DFT results

r2SCAN predicts that Rb<sub>2</sub>TiTeO<sub>6</sub> [R3] has a vibrational entropy S<sub>vib</sub> at T = 50 K of 25 J/(mol K), a vibrational entropy S<sub>vib</sub> at T = 100 K of 72 J/(mol K), a vibrational entropy S<sub>vib</sub> at T = 200 K of 157 J/(mol K), a vibrational entropy S<sub>vib</sub> at T = 298 K of 228 J/(mol K), a vibrational entropy S<sub>vib</sub> at T = 600 K of 378 J/(mol K) and a vibrational entropy S<sub>vib</sub> at T = 1000 K of 500 J/(mol K).
r²SCAN+rVV10 predicts that FeMo<sub>2</sub>O<sub>8</sub>(O<sub>2</sub>) [P-1] has a vibrational entropy S<sub>vib</sub> at T = 50 K of 30 J/(mol K), a vibrational entropy S<sub>vib</sub> at T = 100 K of 84 J/(mol K), a vibrational entropy S<sub>vib</sub> at T = 200 K of 192 J/(mol K), a vibrational entropy S<sub>vib</sub> at T = 298 K of 281 J/(mol K), a vibrational entropy S<sub>vib</sub> at T = 600 K of 471 J/(mol K) and a vibrational entropy S<sub>vib</sub> at T = 1000 K of 625 J/(mol K).
r²SCAN+U predicts that VSb(PO4)2 [P21/m] has a vibrational entropy S<sub>vib</sub> at T = 50 K of 14 J/(mol K), a vibrational entropy S<sub>vib</sub> at T = 100 K of 50 J/(mol K), a vibrational entropy S<sub>vib</sub> at T = 200 K of 131 J/(mol K), a vibrational entropy S<sub>vib</sub> at T = 298 K of 200 J/(mol K), a vibrational entropy S<sub>vib</sub> at T = 600 K of 362 J/(mol K) and a vibrational entropy S<sub>vib</sub> at T = 1000 K of 503 J/(mol K).
r²SCAN+U gives NaFePO4 [Pnma] a vibrational entropy S<sub>vib</sub> at T = 50 K of 6.3 J/(mol K), a vibrational entropy S<sub>vib</sub> at T = 100 K of 29.4 J/(mol K), a vibrational entropy S<sub>vib</sub> at T = 200 K of 81.2 J/(mol K), a vibrational entropy S<sub>vib</sub> at T = 298 K of 124.6 J/(mol K), a vibrational entropy S<sub>vib</sub> at T = 600 K of 222.6 J/(mol K) and a vibrational entropy S<sub>vib</sub> at T = 1000 K of 305.2 J/(mol K).